Computed values

Mg$_3$Hf$_2$In$_3$ (space group Pmmm, #47) | r2SCAN meta-GGA | stiffness matrix element C$_{11}$: 138 GPa | stiffness matrix element C$_{12}$: 42.8 GPa | stiffness matrix element C$_{13}$: 55.1 GPa | stiffness matrix element C$_{22}$: 135 GPa | stiffness matrix element C$_{23}$: 46.3 GPa | stiffness matrix element C$_{33}$: 141 GPa
RbLiSO$_4$ (space group P2$_1$/c, #14) | r2SCAN meta-GGA | stiffness matrix element C$_{44}$: 20.6 GPa | stiffness matrix element C$_{55}$: 13.0 GPa | stiffness matrix element C$_{66}$: 9.9 GPa | stiffness matrix element C$_{15}$: 4.1 GPa | stiffness matrix element C$_{25}$: -0.8 GPa | stiffness matrix element C$_{35}$: 0.5 GPa
Cr$_2$WF$_8$ (space group P$\bar{1}$, #2) | r2SCAN+U | stiffness matrix element C$_{11}$: 176 GPa | stiffness matrix element C$_{12}$: 30.4 GPa | stiffness matrix element C$_{13}$: 49.2 GPa | stiffness matrix element C$_{22}$: 67.7 GPa | stiffness matrix element C$_{23}$: 77.6 GPa | stiffness matrix element C$_{33}$: 144 GPa
CoMn3(PO4)4 (space group Pm) | r2SCAN+U | stiffness matrix element C$_{46}$: -2.3 GPa
SmMo2SbO9 (space group C2/c) | r2SCAN meta-GGA | stiffness matrix element C$_{11}$: 123 GPa | stiffness matrix element C$_{12}$: 37.3 GPa | stiffness matrix element C$_{13}$: 28.0 GPa | stiffness matrix element C$_{22}$: 70.5 GPa | stiffness matrix element C$_{23}$: 34.2 GPa | stiffness matrix element C$_{33}$: 67.7 GPa
YbMn$_2$Si$_2$ (space group I4/mmm, #139) | r2SCAN meta-GGA | stiffness matrix element C$_{11}$: 152 GPa | stiffness matrix element C$_{12}$: 24.1 GPa | stiffness matrix element C$_{13}$: 46.3 GPa | stiffness matrix element C$_{33}$: 186 GPa | stiffness matrix element C$_{44}$: 65.9 GPa | stiffness matrix element C$_{66}$: 57.1 GPa
AgIrTe$_2$ (space group R$\bar{3}$m, #166) | r2SCAN+rVV10 | stiffness matrix element C$_{11}$: 118 GPa | stiffness matrix element C$_{12}$: 44.2 GPa | stiffness matrix element C$_{13}$: 49.9 GPa | stiffness matrix element C$_{33}$: 194 GPa | stiffness matrix element C$_{44}$: 3.5 GPa | stiffness matrix element C$_{14}$: 0.0 GPa
CoSn(PO$_4$)$_2$ (space group P2$_1$/m, #11) | r2SCAN+U | stiffness matrix element C$_{46}$: 4.7 GPa
NbCrP (space group Pnma) | r2SCAN meta-GGA | stiffness matrix element C$_{11}$: 384 GPa | stiffness matrix element C$_{12}$: 162 GPa | stiffness matrix element C$_{13}$: 106 GPa | stiffness matrix element C$_{22}$: 349 GPa | stiffness matrix element C$_{23}$: 141 GPa | stiffness matrix element C$_{33}$: 372 GPa
SnSi$_2$O$_6$ (space group C2/c, #15) | r2SCAN meta-GGA | stiffness matrix element C$_{44}$: 54.4 GPa | stiffness matrix element C$_{55}$: 60.8 GPa | stiffness matrix element C$_{66}$: 86.3 GPa | stiffness matrix element C$_{15}$: 1.9 GPa | stiffness matrix element C$_{25}$: -7.6 GPa | stiffness matrix element C$_{35}$: -16.3 GPa
Ho$_3$Ni$_6$Si$_2$ (space group Im$\bar{3}$m, #229) | r2SCAN meta-GGA | stiffness matrix element C$_{11}$: 213 GPa | stiffness matrix element C$_{12}$: 93.2 GPa | stiffness matrix element C$_{44}$: 90.8 GPa
PdPtCuIn (space group Pmmm, #47) | r2SCAN meta-GGA | stiffness matrix element C$_{11}$: 229 GPa | stiffness matrix element C$_{12}$: 142 GPa | stiffness matrix element C$_{13}$: 146 GPa | stiffness matrix element C$_{22}$: 229 GPa | stiffness matrix element C$_{23}$: 133 GPa | stiffness matrix element C$_{33}$: 242 GPa
Cs2YbFe(CN)6 (space group Fm-3m) | r2SCAN meta-GGA | stiffness matrix element C$_{11}$: 131 GPa | stiffness matrix element C$_{12}$: 6.9 GPa | stiffness matrix element C$_{44}$: 4.2 GPa
Ba$_2$Ir$_2$Sn (space group C2/c, #15) | r2SCAN meta-GGA | stiffness matrix element C$_{44}$: 26.4 GPa | stiffness matrix element C$_{55}$: 31.9 GPa | stiffness matrix element C$_{66}$: 36.9 GPa | stiffness matrix element C$_{15}$: -8.6 GPa | stiffness matrix element C$_{25}$: -1.8 GPa | stiffness matrix element C$_{35}$: -2.6 GPa
Ti$_4$GePN$_2$ (space group P$\bar{6}$m2, #187) | r2SCAN meta-GGA | stiffness matrix element C$_{11}$: 298 GPa | stiffness matrix element C$_{12}$: 121 GPa | stiffness matrix element C$_{13}$: 131 GPa | stiffness matrix element C$_{33}$: 359 GPa | stiffness matrix element C$_{44}$: 154 GPa
Ba$_3$Mg$_2$Zn$_4$ (space group C2/m, #12) | r2SCAN meta-GGA | stiffness matrix element C$_{46}$: 4.5 GPa
RhSi$_3$P$_3$ (space group P1, #1) | r2SCAN meta-GGA | stiffness matrix element C$_{44}$: 114 GPa | stiffness matrix element C$_{55}$: 118 GPa | stiffness matrix element C$_{66}$: 127 GPa | stiffness matrix element C$_{14}$: 11.0 GPa | stiffness matrix element C$_{15}$: -10.1 GPa | stiffness matrix element C$_{16}$: 14.6 GPa
Ca$_2$TeSe (space group R$\bar{3}$m, #166) | r2SCAN+rVV10 | stiffness matrix element C$_{11}$: 86.6 GPa | stiffness matrix element C$_{12}$: 23.8 GPa | stiffness matrix element C$_{13}$: 30.6 GPa | stiffness matrix element C$_{33}$: 80.1 GPa | stiffness matrix element C$_{44}$: 38.9 GPa | stiffness matrix element C$_{14}$: 9.3 GPa
Y3Ir3Zn (space group Cmcm) | r2SCAN meta-GGA | stiffness matrix element C$_{11}$: 169 GPa | stiffness matrix element C$_{12}$: 94.5 GPa | stiffness matrix element C$_{13}$: 102 GPa | stiffness matrix element C$_{22}$: 173 GPa | stiffness matrix element C$_{23}$: 110 GPa | stiffness matrix element C$_{33}$: 159 GPa
Bi$_2$OS$_2$ (space group Ibam, #72) | r2SCAN+rVV10 | stiffness matrix element C$_{44}$: 15.2 GPa | stiffness matrix element C$_{55}$: 13.8 GPa | stiffness matrix element C$_{66}$: 9.5 GPa
LaAuAl$_4$Si$_2$ (space group R$\bar{3}$m, #166) | r2SCAN meta-GGA | stiffness matrix element C$_{11}$: 171 GPa | stiffness matrix element C$_{12}$: 56.9 GPa | stiffness matrix element C$_{13}$: 50.1 GPa | stiffness matrix element C$_{33}$: 163 GPa | stiffness matrix element C$_{44}$: 49.3 GPa | stiffness matrix element C$_{14}$: 13.7 GPa
Ca$_2$Mg$_3$Ni$_2$ (space group C2/m, #12) | r2SCAN meta-GGA | stiffness matrix element C$_{44}$: 37.4 GPa | stiffness matrix element C$_{55}$: 22.8 GPa | stiffness matrix element C$_{66}$: 27.6 GPa | stiffness matrix element C$_{15}$: 1.6 GPa | stiffness matrix element C$_{25}$: 5.3 GPa | stiffness matrix element C$_{35}$: 1.5 GPa
ThP$_7$ (space group P2$_1$2$_1$2$_1$, #19) | r2SCAN meta-GGA | stiffness matrix element C$_{44}$: 43.6 GPa | stiffness matrix element C$_{55}$: 33.5 GPa | stiffness matrix element C$_{66}$: 41.4 GPa
La$_2$MnRhO$_6$ (space group C2/m, #12) | r2SCAN+U | stiffness matrix element C$_{46}$: -23.0 GPa
Na$_5$H$_{29}$I$_2$O$_{24}$ (space group P$\bar{1}$, #2) | r2SCAN+rVV10 | stiffness matrix element C$_{44}$: 7.4 GPa | stiffness matrix element C$_{55}$: 11.4 GPa | stiffness matrix element C$_{66}$: 10.3 GPa | stiffness matrix element C$_{14}$: 0.2 GPa | stiffness matrix element C$_{15}$: -2.0 GPa | stiffness matrix element C$_{16}$: 4.4 GPa
Mg$_2$Si$_2$AsP$_3$ (space group C2, #5) | r2SCAN meta-GGA | stiffness matrix element C$_{44}$: 44.5 GPa | stiffness matrix element C$_{55}$: 30.3 GPa | stiffness matrix element C$_{66}$: 51.2 GPa | stiffness matrix element C$_{15}$: -23.4 GPa | stiffness matrix element C$_{25}$: 5.1 GPa | stiffness matrix element C$_{35}$: 6.4 GPa
YP$_3$O$_9$ (space group P2$_1$/m, #11) | r2SCAN meta-GGA | stiffness matrix element C$_{46}$: 9.2 GPa
Hf$_2$CuAg (space group P4mm, #99) | r2SCAN meta-GGA | stiffness matrix element C$_{11}$: 183 GPa | stiffness matrix element C$_{12}$: 96.3 GPa | stiffness matrix element C$_{13}$: 111 GPa | stiffness matrix element C$_{33}$: 175 GPa | stiffness matrix element C$_{44}$: 70.5 GPa | stiffness matrix element C$_{66}$: 79.1 GPa
barium platinate (space group C2/m, No. 12) | r2SCAN meta-GGA | stiffness matrix element C$_{11}$: 116 GPa | stiffness matrix element C$_{12}$: 46.2 GPa | stiffness matrix element C$_{13}$: 53.9 GPa | stiffness matrix element C$_{22}$: 135 GPa | stiffness matrix element C$_{23}$: 47.9 GPa | stiffness matrix element C$_{33}$: 265 GPa
WO3 (space group P4/nmm) | r2SCAN meta-GGA | stiffness matrix element C$_{11}$: 354 GPa | stiffness matrix element C$_{12}$: 196 GPa | stiffness matrix element C$_{13}$: 89.5 GPa | stiffness matrix element C$_{33}$: 178 GPa | stiffness matrix element C$_{44}$: 60.7 GPa | stiffness matrix element C$_{66}$: 285 GPa
Mg$_4$MnS$_5$ (space group C2/m, #12) | r2SCAN meta-GGA | stiffness matrix element C$_{44}$: 56.2 GPa | stiffness matrix element C$_{55}$: 54.9 GPa | stiffness matrix element C$_{66}$: 53.0 GPa | stiffness matrix element C$_{15}$: 0.9 GPa | stiffness matrix element C$_{25}$: 1.9 GPa | stiffness matrix element C$_{35}$: -2.8 GPa
SrPdSi$_2$ (space group Cmcm, #63) | r2SCAN meta-GGA | stiffness matrix element C$_{44}$: 59.5 GPa | stiffness matrix element C$_{55}$: 39.1 GPa | stiffness matrix element C$_{66}$: 38.2 GPa